DFT results

Calculations on GeNbSn4Th3 in Cmcm, No. 63 with DFT (r2SCAN) yield a total magnetization per formula unit of 0.00 μ_B.
Calculations on ReS4W in P-6m2, No. 187 with DFT (r2SCAN) (remark: another spin order may be lower) yield a total spin moment per formula unit of 0.96 μB.
With r²SCANh, we obtain for AlGa2GeN5Zn in P1, No. 1 a total magnetization per formula unit of 0.00 μ_B.
Calculations on Al4MnO8 in P21/c, No. 14 with hybrid DFT (HSE06) yield a net moment per formula unit of 0.00 μB.
With DFT (r2SCAN), we obtain for AgRbS2SeZr in Cmcm, No. 63 a magnetic moment per formula unit of 0.00 μB.
Calculations on BiTe4V in P2/m, No. 10 with DFT-PBEsol (remark: another spin order may be lower) yield a total spin moment of 0.87 μB/formula unit.
Calculations on Pd23Sb12TaTe12 in R3, No. 146 with DFT (r2SCAN) yield a total spin moment of 0.00 μB per formula unit.
Calculations on Gd4O5 in P2, No. 3 with DFT (r2SCAN) yield a magnetic moment of 0.00 μB per formula unit.
Calculations on AuIn3NaPb in P4/nmm, No. 129 with DFT (r2SCAN) yield a net moment per formula unit of 0.00 μB.
With DFT (r2SCAN), we obtain for GeNiV in Pnma, No. 62 a total magnetic moment of 0.00 μB per formula unit.
With DFT (r2SCAN), we obtain for CaP2Sc2 in I4/mmm, No. 139 a total magnetic moment of 0.00 μB per formula unit.
With r²SCAN+rVV10, we obtain for BaSrPtAl in P3m1 a magnetic moment of 0.00 μB per formula unit.